{"compound": "Y3Pd3Ag2", "space_group": "P63/mcm", "method": "r2SCAN", "R at λ = 450 nm [%]": 31, "R at λ = 550 nm [%]": 55, "R at λ = 633 nm [%]": 64, "R at λ = 650 nm [%]": 65}
{"compound": "MgRh6In5", "space_group": "Cmmm", "method": "r2SCAN", "R at λ = 450 nm [%]": 46, "R at λ = 550 nm [%]": 51, "R at λ = 633 nm [%]": 53, "R at λ = 650 nm [%]": 53}
{"compound": "ScIrIn2", "space_group": "Cmcm", "method": "r2SCAN", "R at λ = 450 nm [%]": 53, "R at λ = 550 nm [%]": 51, "R at λ = 633 nm [%]": 52, "R at λ = 650 nm [%]": 52}
{"compound": "Pt5Zn4In", "space_group": "P4/mmm", "method": "r2SCAN", "R at λ = 450 nm [%]": 44, "R at λ = 550 nm [%]": 53, "R at λ = 633 nm [%]": 59, "R at λ = 650 nm [%]": 60}